Computed values

1. ordered Mg0.5Cd0.25Zn0.25O in P4/mmm, #123: DFT-LDA unit-cell volume 82.58 Å³, number of atoms in the cell 8
2. MgAu2In in P2/m, #10: r²SCAN unit-cell volume (Z = 1) 75.36 Å³, volume per atom 18.84 Å³
3. CaCdS2 in P4/mmm, #123: HSE unit-cell volume 86.88 Å³, number of formula units Z 1
4. HfZr3Pd4Cu4In4 in P-43m, #215: r²SCAN unit-cell volume 273.0 Å³, number of formula units Z 1
5. CoB in I41/amd: r²SCAN unit-cell volume 122.7 Å³, number of formula units Z 8, volume per atom 7.670 Å³
6. Ag2Al2Te3S in C2, #5: r2SCAN+rVV10 unit-cell volume 441.9 Å³, number of formula units Z 2, volume per atom 27.62 Å³
7. Ni5PtCo2 in I4/mmm, #139: EAM (force field) unit-cell volume 179.1 Å³, number of formula units Z 2
8. silver indium diselenide (AgInSe2) in Pmn21, #31: GGA-PBEsol unit-cell volume (Z = 2) 220.4 Å³
9. La2Cu4Zn3In in P-4m2, #115: r²SCAN unit-cell volume 189.9 Å³, number of formula units Z 1, volume per atom 18.99 Å³
10. Hf4PtAg in P4/mmm, #123: r²SCAN unit-cell volume (6 atoms) 119.5 Å³, volume per atom 19.91 Å³
11. Ca2MgTe2S in Immm, #71: SevenNet-l3i5 (machine-learned potential) unit-cell volume (12 atoms) 333.9 Å³
12. BaSrCa2Zn4Sn4 in C2/m, #12: PET-OMat-S (machine-learned potential) unit-cell volume 660.7 Å³, number of formula units Z 2
13. CaPtMnSi2 in I-4m2, #119: PET-OMat-S (machine-learned potential) unit-cell volume (10 atoms) 165.1 Å³, volume per atom 16.51 Å³
14. ordered Hf0.5Ti0.5CoGe2 in P4mm, #99: MACE-MPA-0 (machine-learned potential) unit-cell volume (8 atoms) 122.6 Å³, volume per atom 15.33 Å³
15. NiAs-type molybdenum mononitride in P63/mmc, #194: PET-MAD-S 1.6 (machine-learned potential) unit-cell volume (Z = 2) 39.99 Å³, volume per atom 9.996 Å³
16. TiNiSi4 in R-3m, #166: GGA-PBE unit-cell volume (hexagonal axes) 268.4 Å³, number of atoms in the cell 18, volume per atom 14.91 Å³